First-principles data

[GFN1-xTB (tight binding)] SnSi7 [R3m]: volume of the unit cell (hexagonal axes) = 552.6 Å³, number of formula units Z = 3